Within r2SCAN meta-GGA, In2AsSb (space group P3m1) is found to have a unit cell volume (4 atoms) of 127.3 Å³.
Within r²SCAN+D4, GdVO4 (gadolinium vanadate) (space group I41/amd) is found to have a unit cell volume (Z = 4) of 327.6 Å³ and a volume per atom of 13.65 Å³.
CdZn3TeSe3 (space group Pm) was studied in HISS, where its unit cell volume equals 203.5 Å³, its number of formula units Z equals 1 and its volume per atom equals 25.44 Å³.
Within GGA-PBE, Sr2PbSnO6 (space group I4/m) is found to have a cell volume V of 291.4 Å³ and a number of atoms in the cell of 20.
Zn2Ge3O8 (space group C2/m) was studied in r2SCAN meta-GGA, where its unit cell volume equals 269.2 Å³ and its number of formula units Z equals 2.
Within GGA-PBEsol, KLi3TiS4 (space group P-43m) is found to have a volume of the unit cell (Z = 1) of 223.1 Å³.
Sn3SeTe2 (space group P-3m1) was studied in GGA-PBE, where its volume of the unit cell (Z = 1) equals 186.7 Å³.
Within r2SCAN meta-GGA, Rb2BaIrO5 (space group Immm) is found to have a conventional cell volume of 306.2 Å³, a number of atoms in the cell of 18 and a volume per atom of 17.01 Å³.